Simulation summary

crystal	space group	theory	result
monoclinic Sb₂Se₃	No. 12	DFT-LDA	unit cell volume (20 atoms) 504.1 Å³
trigonal MgZnAl₂O₅	No. 156	DFT (r2SCAN)	unit cell volume (36 atoms) 343.4 Å³
orthorhombic Pb₂GeSn	No. 25	MACE-MPA-0 (machine-learned potential)	unit cell volume 286.6 Å³; number of formula units Z 2
Cd4Te3Se	P63mc	PET-OMat-S (machine-learned potential)	unit cell volume 554.7 Å³; number of formula units Z 2
hexagonal Ti₂MoC₃	No. 194	DFT (r2SCAN)	unit cell volume 121.2 Å³; number of atoms in the cell 12
tetragonal HoCoIn₅	No. 123	DFT (PBE)	unit cell volume (Z = 1) 157.5 Å³
tetragonal Zr₄FeCu₃	No. 123	DFT (PBEsol)	unit cell volume 131.7 Å³; number of atoms in the cell 8; volume per atom 16.46 Å³
triclinic WMoSe₂S₂	No. 1	PET-OMat-S+D3(BJ) (machine-learned potential)	unit cell volume 224.1 Å³; number of formula units Z 2
orthorhombic LaAg₂Zn₁₀	No. 69	DFT (r2SCAN)	unit cell volume 859.6 Å³; number of formula units Z 4; volume per atom 16.53 Å³
tetragonal Sr₂SnPbO₆	No. 123	SevenNet-0 (machine-learned potential)	unit cell volume 148.2 Å³; number of atoms in the cell 10; volume per atom 14.82 Å³
rhombohedral LaLuAl₂O₆	No. 155	hybrid DFT (HSE06)	unit cell volume (hexagonal axes, 30 atoms) 312.3 Å³; volume per atom 10.41 Å³
trigonal Ta₃C₂Si	No. 164	DFT-LDA	unit cell volume 76.06 Å³; number of formula units Z 1
hcp Zn	No. 194	vdW-DF-C09	unit cell volume 26.70 Å³; number of atoms in the cell 2
rhombohedral ordered Sn₀.₄Si₀.₆	No. 160	r²SCAN+SOC	unit cell volume (hexagonal axes) 771.1 Å³; number of atoms in the cell 30; volume per atom 25.70 Å³
trigonal NaAgPdF₆	No. 163	DFT (r2SCAN)	unit cell volume (Z = 2) 254.0 Å³; volume per atom 14.11 Å³
orthorhombic InGa₆P₇	No. 44	MACE-MPA-0 (machine-learned potential)	unit cell volume 607.2 Å³; number of atoms in the cell 28; volume per atom 21.69 Å³